First-principles data

Al5C3N [No. 186], biaxially strained by +2% in the (0001) plane by r2SCAN => lowest optical-branch frequency at the BZ center (negative for an imaginary mode) 82.74 1/cm, orientationally averaged electronic relative permittivity εr,∞ 6.609, mean long-wavelength refractive index 2.571
TaCs2SCl5 [No. 107] by r2SCAN => lowest optical-branch frequency at the BZ center (negative for an imaginary mode) 47.71 1/cm, orientationally averaged electronic relative permittivity εr,∞ 3.017, mean long-wavelength refractive index 1.737, birefringence (ne − no) 0.055
YTeBr [No. 59] by HSE06+D3 => lowest optical-branch frequency at the BZ center (negative for an imaginary mode) 47.81 1/cm
Ni2HfMg [No. 225] by SevenNet-0 (machine-learned potential) => lowest optical-branch frequency at the BZ center (negative for an imaginary mode) 118.0 1/cm
Ni2CoFe [No. 123], biaxially strained by -2% in the (001) plane by PBEsol => lowest optical-branch frequency at the BZ center (negative for an imaginary mode) 197.7 1/cm
AlNiCrTi [No. 216], -2.4% uniaxial strain parallel to [001] by PBEsol => lowest optical-branch frequency at the BZ center (negative for an imaginary mode) 217.2 1/cm
monoclinic WNiO4, biaxially strained by +2% in the (001) plane by SevenNet-0 (machine-learned potential) (remark: not the ground state) => lowest optical-branch frequency at the BZ center (negative for an imaginary mode) 89.04 1/cm
Pd5NiV2 [No. 139] by PBEsol => lowest optical-branch frequency at the BZ center (negative for an imaginary mode) 55.10 1/cm
AcMgGeBr [No. 166] by r²SCAN+D3(BJ) => lowest optical-branch frequency at the BZ center (negative for an imaginary mode) 36.82 1/cm
In4PAsSb2 [No. 38] by PET-MAD-S 1.6 (machine-learned potential) => lowest optical-branch frequency at the BZ center (negative for an imaginary mode) 36.56 1/cm
GaCa2IO6 [No. 146] by SevenNet-0 (machine-learned potential) => lowest optical-branch frequency at the BZ center (negative for an imaginary mode) 96.64 1/cm
CoP2O6 [No. 162], fixed CoAs2O6 cell by HSE06 => lowest optical-branch frequency at the BZ center (negative for an imaginary mode) 116.0 1/cm
w-BN [P63mc], +1.12% shear strain between [1-100] and [11-20] by LDA => lowest optical-branch frequency at the BZ center (negative for an imaginary mode) 477.5 1/cm
In4GaP4Sb [Imm2], at 3 GPa by r2SCAN => lowest optical-branch frequency at the BZ center (negative for an imaginary mode) 33.04 1/cm
Rh2BaSb2 [No. 139] by PBEsol => lowest optical-branch frequency at the BZ center (negative for an imaginary mode) 81.87 1/cm
SiN2 [Pa-3], +2% uniaxial strain along [111] by r²SCAN+D3(BJ) => lowest optical-branch frequency at the BZ center (negative for an imaginary mode) 415.6 1/cm, orientationally averaged electronic relative permittivity εr,∞ 5.230, mean long-wavelength refractive index 2.287, birefringence (ne − no) 0.028
Mn2Fe2HfZrSi4 [C222] by SevenNet-0 (machine-learned potential) (remark: doubtful: it relaxed to a cell whose proportions differ from the given one's by over 8%) => lowest optical-branch frequency at the BZ center (negative for an imaginary mode) 63.79 1/cm
InSeF [No. 186] by PBEsol => lowest optical-branch frequency at the BZ center (negative for an imaginary mode) 36.58 1/cm
Ga3InPSb2As [No. 25], -1% uniaxial strain parallel to [001] by r2SCAN => lowest optical-branch frequency at the BZ center (negative for an imaginary mode) 56.90 1/cm
ZnIn2Ba3 [No. 123] by PET-OMAD-S (machine-learned potential) => lowest optical-branch frequency at the BZ center (negative for an imaginary mode) 41.33 1/cm
NiSbAs [Pmn21] by r2SCAN => lowest optical-branch frequency at the BZ center (negative for an imaginary mode) 97.96 1/cm
Zn4Si [No. 87] by HISS => lowest optical-branch frequency at the BZ center (negative for an imaginary mode) 102.7 1/cm
Ga2In5Sb3As4 [No. 160] by r2SCAN => lowest optical-branch frequency at the BZ center (negative for an imaginary mode) 23.21 1/cm
KMg4SbBi2 [P4/mmm], +2.4% uniaxial strain along [001], other dimensions held by r2SCAN => lowest optical-branch frequency at the BZ center (negative for an imaginary mode) 41.72 1/cm